With PET-OMat-S+D3(BJ) (machine-learned potential), we obtain for zinc-blende gallium arsenide (applied [110]–[001] shear of +1.5%) an energy relative to the unstrained cell of 0.894 meV/atom and a shear stress of 0.796 GPa.
With MACE-MPA-0 (machine-learned potential), we obtain for rhombohedral MgSe2Zn (R-3m, no. 166) (-2.4% [0001] uniaxial strain) an energy relative to the unstrained cell of 3.585 meV/atom and a uniaxial stress, positive in tension of -2.362 GPa.
Calculations on monoclinic NiRuSi2 (P21, no. 4) (biaxial ε∥ = +2%, (001) plane) with PBEsol yield an energy relative to the unstrained cell of 10.30 meV/atom and a mean in-plane stress, positive in tension of 6.747 GPa.
With PET-OMat-S (machine-learned potential), we obtain for zinc-blende CdTe (F-43m) (+1% biaxial strain in the (001) plane) an energy relative to the unstrained cell of 0.762 meV/atom and a mean in-plane stress, positive in tension of 0.346 GPa.
With PET-OMAD-S (machine-learned potential), we obtain for rhombohedral germanium telluride (-3% biaxial strain in (0001), no Poisson relaxation) an energy relative to the unstrained cell of 16.25 meV/atom and a mean in-plane stress, positive in tension of -3.533 GPa.
Calculations on hexagonal Ti (titanium) (P6/mmm, no. 191) (+1% [1-100] uniaxial strain) with PET-OMAD-S (machine-learned potential) yield an energy relative to the unstrained cell of 0.774 meV/atom and a uniaxial stress, positive in tension of 1.546 GPa.
Calculations on hexagonal SiSn (P-6m2, no. 187) (biaxial ε∥ = +1.5%, (0001) plane) with GFN1-xTB (tight binding) yield an energy relative to the unstrained cell of 4.518 meV/atom and a mean in-plane stress, positive in tension of 1.754 GPa.